lacunar spinel GaSe8V4 in F-43m was studied in optB88-vdW, where its μ_spin(V) equals 1.18 μB.